- MgBe2Se3 (magnesium beryllium selenide) in Cmc21, temperature: 900, bands: hse06, carriers: electrons, doping: 19: AMSET without the carriers' screening of phonons (r2SCAN's bands fitted to HSE06's, with spin-orbit coupling) electron mobility at 900 K (AMSET) 14 cm²/(V s), electron mobility μe at 900 K along the second-highest-mobility axis (AMSET) 15 cm²/(V s), relative contribution of polar optical phonons to electron scattering in the pure crystal at 900 K 95 %, electron POP scattering rate at 900 K (undoped crystal) 185.2 per ps, electron mobility at n = 10¹⁹ cm⁻³ and 900 K (AMSET) 11 cm²/(V s), σ (AMSET, ne = 10¹⁹ cm⁻³, T = 900 K) 18 S/cm